[r2SCAN+rVV10 shifted to the HSE06 gap] EuGe2I6 (C2/m): calculated absorption onset energy minus bandgap = 0.46 eV, threshold energy for direct absorption of 10 per micrometer = 4.78 eV, α_direct at λ = 589 nm = 0.00 per μm, theoretical maximum power conversion efficiency of a 0.5 μm thick solar cell from direct absorption = 9.7 %
[r2SCAN+rVV10 shifted to the HSE06 gap] Cs4SrSn3Se9 (R3): calculated absorption onset energy minus bandgap = 0.11 eV, threshold energy for direct absorption of 10 per micrometer = 2.96 eV, α_direct at λ = 589 nm = 0.00 per μm, theoretical maximum power conversion efficiency of a 0.5 μm thick solar cell from direct absorption = 8.3 %
[r2SCAN+rVV10 shifted to the HSE06 gap] Ba2P7Cl (P21/m, No. 11): calculated absorption onset energy minus bandgap = 0.54 eV, threshold energy for direct absorption of 10 per micrometer = 2.87 eV, α_direct at λ = 589 nm = 0.00 per μm, theoretical maximum power conversion efficiency of a 0.5 μm thick solar cell from direct absorption = 8.3 %
[r2SCAN shifted to the HSE06 gap] Li3Er2YSe6 (lithium erbium yttrium selenide) (C2/m, No. 12) (remark: 4f levels left out): calculated absorption onset energy minus bandgap = 1.18 eV, threshold energy for direct absorption of 10 per micrometer = 3.65 eV, α_direct at λ = 589 nm = 0.00 per μm, theoretical maximum power conversion efficiency of a 0.5 μm thick solar cell from direct absorption = 0.6 %
[r2SCAN shifted to the HSE06 gap] CaNiUS3 (Cmcm): calculated absorption onset energy minus bandgap = 0.03 eV, threshold energy for direct absorption of 10 per micrometer = 1.45 eV, α_direct at λ = 589 nm = 18 per μm, theoretical maximum power conversion efficiency of a 0.5 μm thick solar cell from direct absorption = 31.8 %
[r2SCAN shifted to the HSE06 gap] CaY2H8 (Immm): calculated absorption onset energy minus bandgap = 1.05 eV, threshold energy for direct absorption of 10 per micrometer = 2.53 eV, α_direct at λ = 589 nm = 0.00 per μm, theoretical maximum power conversion efficiency of a 0.5 μm thick solar cell from direct absorption = 7.1 %
[r2SCAN shifted to the HSE06 gap] PbBiO2At (I4mm, No. 107): calculated absorption onset energy minus bandgap = 0.55 eV, α_direct at λ = 589 nm = 0.00 per μm, theoretical maximum power conversion efficiency of a 0.5 μm thick solar cell from direct absorption = 10.6 %
[r2SCAN+rVV10 shifted to the HSE06 gap] GaSbS3 (P21/c, No. 14): calculated absorption onset energy minus bandgap = 0.20 eV, threshold energy for direct absorption of 10 per micrometer = 3.13 eV, α_direct at λ = 589 nm = 0.00 per μm, theoretical maximum power conversion efficiency of a 0.5 μm thick solar cell from direct absorption = 5.8 %
[r2SCAN+rVV10 shifted to the HSE06 gap] Ca3GeSe4 (Pmm2): calculated absorption onset energy minus bandgap = 0.00 eV, threshold energy for direct absorption of 10 per micrometer = 2.30 eV, α_direct at λ = 589 nm = 7.7 per μm, theoretical maximum power conversion efficiency of a 0.5 μm thick solar cell from direct absorption = 31.9 %
[r2SCAN shifted to the HSE06 gap] CsSrHgF6 (cesium strontium mercury fluoride) (Imma, No. 74): calculated absorption onset energy minus bandgap = 0.02 eV, threshold energy for direct absorption of 10 per micrometer = 2.27 eV, α_direct at λ = 589 nm = 0.00 per μm, theoretical maximum power conversion efficiency of a 0.5 μm thick solar cell from direct absorption = 14.3 %
[r2SCAN+rVV10 shifted to the HSE06 gap] Cs2MnSnTe4 (cesium manganese tin telluride) (Fddd, No. 70): calculated absorption onset energy minus bandgap = 0.07 eV, threshold energy for direct absorption of 10 per micrometer = 2.15 eV, α_direct at λ = 589 nm = 8.6 per μm, theoretical maximum power conversion efficiency of a 0.5 μm thick solar cell from direct absorption = 27.1 %
[r2SCAN+rVV10 shifted to the HSE06 gap] Sr2P3 (strontium phosphide) (P21/c, No. 14): calculated absorption onset energy minus bandgap = 0.13 eV, threshold energy for direct absorption of 10 per micrometer = 2.06 eV, α_direct at λ = 589 nm = 11 per μm, theoretical maximum power conversion efficiency of a 0.5 μm thick solar cell from direct absorption = 24.6 %
[r2SCAN shifted to the HSE06 gap] Ag2GaSbS4 (Pmn21, No. 31): calculated absorption onset energy minus bandgap = 0.45 eV, threshold energy for direct absorption of 10 per micrometer = 2.78 eV, α_direct at λ = 589 nm = 0.00 per μm, theoretical maximum power conversion efficiency of a 0.5 μm thick solar cell from direct absorption = 11.0 %
[r2SCAN shifted to the HSE06 gap] Ag2MnSiS4 (I-42m, No. 121): calculated absorption onset energy minus bandgap = 0.12 eV, threshold energy for direct absorption of 10 per micrometer = 3.55 eV, α_direct at λ = 589 nm = 0.00 per μm, theoretical maximum power conversion efficiency of a 0.5 μm thick solar cell from direct absorption = 7.5 %
[r2SCAN+rVV10 shifted to the HSE06 gap] BaSb2Te4 (Fdd2): calculated absorption onset energy minus bandgap = 0.22 eV, threshold energy for direct absorption of 10 per micrometer = 1.85 eV, α_direct at λ = 589 nm = 20 per μm, theoretical maximum power conversion efficiency of a 0.5 μm thick solar cell from direct absorption = 25.4 %
[r2SCAN shifted to the HSE06 gap + spin-orbit coupling] Cs-Ca-Mg-Bi compound Cs2CaMgBi2 (P-4m2, No. 115): calculated absorption onset energy minus bandgap = 0.30 eV, threshold energy for direct absorption of 10 per micrometer = 1.96 eV, α_direct at λ = 589 nm = 16 per μm, theoretical maximum power conversion efficiency of a 0.5 μm thick solar cell from direct absorption = 20.6 %